Calculated properties

1. orthorhombic HfSi₂(010) grown on hexagonal AlN(101̄0), coincidence cell 2: r2SCAN+rVV10 minimum interfacial distance 1.84 Å, dipole potential step across the interface 0.664 eV
2. CsCl-type PrMg(100) grown on monoclinic As₂Te₃(100): r2SCAN+rVV10 minimum interfacial distance 2.66 Å, dipole potential step across the interface -2.11 eV
3. α-W(110) grown on cubic Ge(110): r2SCAN+rVV10 minimum interfacial distance 2.47 Å, dipole potential step across the interface 0.19 eV
4. hexagonal C(0001) grown on orthorhombic BaPdS₂(110): r2SCAN+rVV10 minimum interfacial distance 3.25 Å, dipole potential step across the interface 0.725 eV
5. rhombohedral IrF₃(101̄4) grown on rhombohedral BaGeF₆(011̄2): r2SCAN+rVV10 minimum interfacial distance 2.07 Å
6. Co2Si-type Ni₂Ge(001) grown on polar orthorhombic ZrO₂(210): r2SCAN+rVV10 minimum interfacial distance 1.93 Å, dipole potential step across the interface 0.93 eV
7. Im-3m Fe(111) on P21/m V2O5(001): r2SCAN+rVV10 minimum interfacial distance 1.87 Å, dipole potential step across the interface -3.35 eV
8. Fm-3m NbN(100) on C2/m As2Te3(001): r2SCAN+rVV10 minimum interfacial distance 2.72 Å, dipole potential step across the interface -1.41 eV
9. hexagonal NdGa₂(101̄2) grown on tetragonal Cu₂CdSiTe₄(001): r2SCAN+rVV10 minimum interfacial distance 2.44 Å, dipole potential step across the interface -1.83 eV
10. cubic ScPt(110) grown on tetragonal AlInAs₂(112) [zincblende (110)]: r2SCAN+rVV10 minimum interfacial distance 2.51 Å, dipole potential step across the interface -0.56 eV
11. tetragonal FePt(101) grown on cubic SiC₂N₄(111): r2SCAN+rVV10 minimum interfacial distance 2.00 Å
12. P-3m1 Sb2Te(0001) on Cm AlGa3N4(010) [wurtzite (11-20)]: r2SCAN+rVV10 minimum interfacial distance 2.29 Å, dipole potential step across the interface -0.387 eV
13. α-Al(111) grown on tetragonal TlInTe₂(100): r2SCAN+rVV10 minimum interfacial distance 2.81 Å, dipole potential step across the interface -0.445 eV
14. cubic FeNi₃(110) grown on SiC(110) [F4̄3m]: r2SCAN+rVV10 minimum interfacial distance 1.95 Å, dipole potential step across the interface -1.01 eV
15. Fm-3m Ir2P(110) on P213 RuSi(110): r2SCAN+rVV10 minimum interfacial distance 2.27 Å, dipole potential step across the interface -0.10 eV
16. cubic TiRu(110) grown on hexagonal SrAs(101̄0): r2SCAN+rVV10 minimum interfacial distance 2.61 Å, dipole potential step across the interface 2.01 eV
17. cubic Laves phase YPt₂(110) grown on cubic SiGe(110): r2SCAN+rVV10 minimum interfacial distance 2.32 Å, dipole potential step across the interface -0.591 eV
18. rhombohedral LiPb(112̄0) grown on cubic GaN(110): r2SCAN+rVV10 minimum interfacial distance 1.94 Å, dipole potential step across the interface -0.80 eV
19. Fd-3m C(110) on P21/c SrNb2O6(010): r2SCAN+rVV10 minimum interfacial distance 1.41 Å
20. face-centered cubic Ag(111) grown on cubic CaF₂(111): r2SCAN+rVV10 minimum interfacial distance 2.69 Å, dipole potential step across the interface 0.680 eV
21. body-centered cubic Ra(100) grown on tetragonal Ba₄As₂O(001): r2SCAN+rVV10 minimum interfacial distance 3.32 Å, dipole potential step across the interface 0.59 eV
22. hexagonal AuSn(101̄1) grown on B3 BeTe(110): r2SCAN+rVV10 minimum interfacial distance 2.28 Å, dipole potential step across the interface -0.06 eV
23. I4/mcm Ta2Si(112) on P-3m1 SnSe2(0001): r2SCAN+rVV10 minimum interfacial distance 2.45 Å, dipole potential step across the interface -1.46 eV
24. hexagonal AuSn(0001) grown on trigonal BaMg₂P₂(0001), coincidence cell 2: r2SCAN+rVV10 minimum interfacial distance 2.39 Å, dipole potential step across the interface 1.66 eV